[DFT (PBEsol)] InAl3N4 (Pm): unit cell volume = 93.83 Å³, number of formula units Z = 1
[r2SCAN meta-GGA] Sc10Bi3Sb3 (P-62m): cell volume V = 377.3 Å³, number of atoms in the cell = 16
[DFT (PBEsol)] barium calcium hafnium oxide BaCaHf2O6 (P4/mmm): conventional cell volume = 138.6 Å³, number of atoms in the cell = 10, volume per atom = 13.86 Å³
[DFT (PBEsol)] NaLiLaScTe4 (P2/m): cell volume V (8 atoms) = 232.1 Å³
[rVV10] platinum vanadium selenide PtV2Se6 (C2/m): unit cell volume (18 atoms) = 386.9 Å³
[MACE-MPA-0 (machine-learned potential)] TiInO3 (R3c): cell volume (hexagonal axes, 30 atoms) = 354.8 Å³
[DFT (PBEsol)] sodium scandium bismuth antimonide NaScBi2Sb2 (Pm): cell volume V = 160.1 Å³, number of atoms in the cell = 6, volume per atom = 26.68 Å³
[DFT (PBEsol)] pyrochlore Sn2Ta2O7: cell volume = 1193 Å³, number of atoms in the cell = 88
[LAK] Hf2AgCu intermetallic (P4mm): conventional cell volume = 75.88 Å³, number of formula units Z = 1
[r2SCAN meta-GGA] Ti5Fe4Ir (P4/mmm): unit-cell volume = 137.1 Å³, number of atoms in the cell = 10
[AM05] hafnium ruthenium nitride HfRu2N3 (P-3m1): unit-cell volume (Z = 1) = 59.39 Å³
[r2SCAN+rVV10] cadmium selenide CdSe (Fm-3m): unit-cell volume (8 atoms) = 180.9 Å³, volume per atom = 22.61 Å³
[PBE0] CaMnSiO5 (C2/c): unit cell volume = 345.9 Å³, number of formula units Z = 4
[MACE-MPA-0 (machine-learned potential)] La3RuAl2O9 (P4/mmm): unit cell volume = 174.1 Å³, number of atoms in the cell = 15
[DFT (PBEsol)] Ta2Co intermetallic (I4/mcm): unit cell volume (Z = 4) = 180.6 Å³, volume per atom = 15.05 Å³
[r2SCAN+SOC] yttrium zirconium phosphide Y2ZrP3 (Fmmm): conventional cell volume = 508.7 Å³, number of atoms in the cell = 24
[r2SCAN meta-GGA] Tl3ClBr2 (Immm): conventional cell volume (12 atoms) = 431.7 Å³
[vdW-DF-cx] cerium telluride CeTe3 (Cmcm): conventional cell volume = 480.6 Å³, number of formula units Z = 4, volume per atom = 30.04 Å³
[r2SCAN meta-GGA] NiPdAuIn intermetallic (F-43m): volume of the unit cell (16 atoms) = 250.1 Å³
[optPBE-vdW] copper indium bismuth antimonide Cu6In2BiSb (P-6m2): unit cell volume = 190.6 Å³, number of formula units Z = 1, volume per atom = 19.06 Å³
[r2SCAN meta-GGA] indium selenide In8Se (I4/mmm): cell volume (18 atoms) = 476.8 Å³
[r2SCAN+rVV10] ScTaRu2 intermetallic (Fm-3m): cell volume (Z = 4) = 251.4 Å³
[r2SCAN meta-GGA] CaTi2InGa3 (Fmm2): volume of the conventional unit cell (28 atoms) = 527.5 Å³
[r2SCAN+rVV10] lanthanum iron silicide La2FeSi (R3m): volume of the conventional unit cell (hexagonal axes, 12 atoms) = 338.9 Å³
[r2SCAN meta-GGA] MoO2F2 (R3m): volume of the unit cell (hexagonal axes) = 735.8 Å³, number of formula units Z = 9
[DFT (PBEsol)] lanthanum copper antimonide LaCuSb2 (P4/nmm): unit cell volume (8 atoms) = 192.1 Å³
[r2SCAN meta-GGA] gallium indium arsenide GaIn2As3 (P3m1): unit-cell volume (Z = 1) = 159.6 Å³
[DFT-LDA] SrLa intermetallic (Cmmm): unit cell volume (4 atoms) = 156.3 Å³
[HSE06 hybrid DFT] scandium rhodium phosphide Sc6RhP2 (P-62m): unit cell volume (Z = 1) = 173.9 Å³
[HSE06 hybrid DFT] strontium bismuth oxide Sr2Bi3O6 (Amm2): cell volume V (Z = 4) = 823.2 Å³
[DFT (PBEsol)] NaLi2As (Fm-3m): volume of the unit cell (Z = 4) = 259.7 Å³
[MACE-MPA-0 (machine-learned potential)] Sc2NS (R-3m): unit-cell volume (hexagonal axes, Z = 3) = 171.8 Å³